Simulation summary

## ZrO2 (zirconium oxide) (space group Pca2_1), substitutional Mo on the Zr site
r2SCAN with HSE06 band edges results
(2+/1+) CTL above the VBM: 2.49 eV
(2+/1+) CTL below the CBM: 3.01 eV
(1+/0) CTL above the VBM: 2.73 eV
(1+/0) CTL below the CBM: 2.76 eV
(0/1-) CTL above the VBM: 3.94 eV
(0/1-) CTL below the CBM: 1.55 eV

## coesite (SiO2) (space group C2/c), Li interstitial
r2SCAN with HSE06 band edges results
remark: further charges may be stable
(1+/0) CTL above the VBM: 6.33 eV
(1+/0) CTL below the CBM: 1.38 eV